First-principles data

* Ga$_{2}$BP$_{3}$ (space group No. 44): DFT-PBEsol cell volume V (12 atoms) 202.2 Å³
* PbLaV$_{2}$O$_{5}$ (space group No. 123): CHGNet 0.3.0 (machine-learned potential) volume of the unit cell 127.0 Å³, number of formula units Z 1
* Ba$_{2}$LaNbO$_{6}$ (space group No. 225): LAK conventional cell volume (Z = 4) 681.1 Å³
* Mg$_{4}$As$_{2}$Te (space group No. 187): DFT-PBEsol volume of the conventional unit cell 205.6 Å³, number of atoms in the cell 7
* SnGeO$_{4}$ (space group No. 82): revPBE unit cell volume 236.7 Å³, number of formula units Z 2
* Al$_{2}$Te$_{5}$ (space group No. 15): r²SCAN+rVV10 unit cell volume (112 atoms) 3838 Å³, volume per atom 34.27 Å³
* Ca$_{2}$Pd$_{5}$Zn$_{4}$ (space group No. 69): DFT-r2SCAN unit-cell volume (Z = 4) 818.4 Å³
* FePdNi (space group No. 44): MACE-MPA-0 (machine-learned potential) volume of the conventional unit cell 78.20 Å³, number of atoms in the cell 6
* HfGe4SiN8 (space group R3m): PBE+rVV10L unit-cell volume (hexagonal axes, Z = 3) 445.1 Å³, volume per atom 10.60 Å³
* CoNiInSb (space group No. 31): vdW-DF-C09 cell volume V 135.8 Å³, number of formula units Z 2
* CaAl2As2 (space group R-3m): DFT (LDA) unit cell volume (hexagonal axes, Z = 3) 334.0 Å³
* Ga$_{4}$Te$_{3}$Se (space group No. 6): HSE06+D3(BJ) unit cell volume 219.9 Å³, number of formula units Z 1, volume per atom 27.49 Å³
* SrAgO$_{2}$ (space group No. 123): r²SCAN+D3(BJ)-ATM unit cell volume (Z = 1) 58.64 Å³, volume per atom 14.66 Å³
* AlB2-type MgB$_{2}$ (space group No. 191): BEEF-vdW unit cell volume (Z = 1) 28.74 Å³
* SrMgPd2Ga (space group I-4m2): rVV10 unit-cell volume 216.9 Å³, number of atoms in the cell 10
* TiIn$_{2}$Ge (space group No. 139): DFT-r2SCAN unit cell volume 155.4 Å³, number of formula units Z 2
* Cu3TaTe4 (space group P-43m): r²SCAN+rVV10 volume of the conventional unit cell 205.7 Å³, number of formula units Z 1
* Y$_{2}$NiCoO$_{6}$ (space group No. 14): r²SCAN+U volume of the conventional unit cell (20 atoms) 213.4 Å³
* Cs$_{2}$MoSe$_{4}$ (space group No. 62): r²SCAN+rVV10 unit cell volume 1004 Å³, number of formula units Z 4
* InBr$_{3}$ (space group No. 12): rVV10 unit cell volume (16 atoms) 507.8 Å³
* Co5Ni (space group Cm): DFT-r2SCAN unit cell volume 127.6 Å³, number of formula units Z 2
* Pb4Te3Se (space group R3m): DFT-r2SCAN cell volume (hexagonal axes) 821.9 Å³, number of formula units Z 3
* GaAl$_{3}$N$_{2}$As$_{2}$ (space group No. 35): r²SCAN+D3(BJ)+SOC unit cell volume 250.4 Å³, number of formula units Z 2
* Y$_{2}$Au$_{2}$Ga (space group No. 65): DFT (LDA) cell volume (10 atoms) 208.3 Å³